Formula, Space group, Functional, Remark, Result
titanium monoboride, No. 141, r2SCAN+rVV10, -, cell volume (16 atoms) 168.2 Å³
K2PtTe2, Immm, PBEsol, -, cell volume (10 atoms) 318.1 Å³
LaRuAs2, R-3m, PET-MAD-S 1.6 (machine-learned potential), -, cell volume (hexagonal axes) 244.6 Å³; number of formula units Z 3
Cs-Bi compound CsBi₂, No. 227, PBEsol, -, cell volume 887.3 Å³; number of formula units Z 8; volume per atom 36.97 Å³
V-Co-Ir compound V₃Co₂Ir, No. 12, MACE-MPA-0 (machine-learned potential), -, cell volume (Z = 2) 149.8 Å³; volume per atom 12.49 Å³
Be₅PoTe₄, No. 119, r2SCAN+rVV10, -, cell volume (Z = 2) 457.6 Å³
Cd4At7Cl, P1, PBEsol, -, cell volume (12 atoms) 506.1 Å³
BiSb₃P₄S₄, No. 1, MACE-MPA-0+D3(BJ) (machine-learned potential), doubtful: it relaxed to a cell whose proportions differ from the given one's by over 8%, cell volume 290.0 Å³; number of formula units Z 1; volume per atom 24.17 Å³
cobalt hafnium silicide Co₂HfSi₂, No. 139, PET-OMAD-S (machine-learned potential), -, cell volume (Z = 2) 129.8 Å³; volume per atom 12.98 Å³
BeMgSn2P4, I-42m, r²SCAN, -, cell volume 355.8 Å³; number of formula units Z 2
Cd2HgS2Te, Cm, PBEsol, -, cell volume (Z = 2) 332.4 Å³
barium platinum arsenide BaPtAs₂, No. 63, r2SCAN+rVV10, -, cell volume (Z = 4) 370.6 Å³; volume per atom 23.16 Å³
strontium calcium titanium oxide SrCaTi₂O₆, No. 123, SevenNet-l3i5+D3(BJ) (machine-learned potential), -, cell volume (10 atoms) 117.6 Å³
Ge₃Sn₂SiN₈, No. 6, PET-OMat-S (machine-learned potential), -, cell volume 191.9 Å³; number of formula units Z 1
antiperovskite Ca₃NSb, -, PBE, -, cell volume (5 atoms) 115.4 Å³
ruthenium aluminum silicide Ru₆AlSi, No. 123, r2SCAN-L, -, cell volume (8 atoms) 109.7 Å³
PbBiSbTe₄, No. 119, r²SCAN, -, cell volume 502.8 Å³; number of atoms in the cell 14
cesium chromate, No. 62, r²SCAN, -, cell volume (Z = 4) 596.7 Å³
Y2Cu6B, Fm-3m, PBEsol, -, cell volume 520.7 Å³; number of atoms in the cell 36; volume per atom 14.46 Å³
rocksalt silver bromide, -, revPBE, -, cell volume (8 atoms) 210.5 Å³
Mg-Rh-Cu-Ga compound MgRhCuGa, No. 216, r²SCAN, -, cell volume (16 atoms) 222.1 Å³
LiNO2, Imm2, r²SCAN, -, cell volume (Z = 2) 79.47 Å³; volume per atom 9.933 Å³
HfV3S4O4, Cmmm, PBE, -, cell volume 341.7 Å³; number of atoms in the cell 24; volume per atom 14.24 Å³
TlAlPAs, No. 160, r²SCAN, -, "cell volume (hexagonal axes, Z = 6) 602.7 Å³"
Fe3As, Pm-3n, r²SCAN, -, cell volume 99.04 Å³; number of formula units Z 2
hafnium arsenide HfAs, No. 129, r²SCAN, doubtful, cell volume (Z = 2) 78.68 Å³
C₁₂H₂₁NO₃S, No. 4, r2SCAN+rVV10, -, cell volume (Z = 2) 652.8 Å³; volume per atom 8.590 Å³
In₂PSb, No. 12, PET-OMat-S (machine-learned potential), -, cell volume (8 atoms) 201.1 Å³
thallium indium selenide Tl₃InSe₂, No. 12, r2SCAN+rVV10, -, cell volume (24 atoms) 740.2 Å³
Co-Ga compound CoGa₂, No. 123, rev-vdW-DF2, -, cell volume (3 atoms) 44.41 Å³
Sn4SSe2Te, P4/mmm, PET-MAD-S 1.6 (machine-learned potential), -, cell volume 224.9 Å³; number of formula units Z 1; volume per atom 28.11 Å³
ferrous chloride, No. 12, r2SCAN+U+rVV10, -, cell volume (Z = 2) 129.7 Å³; volume per atom 21.61 Å³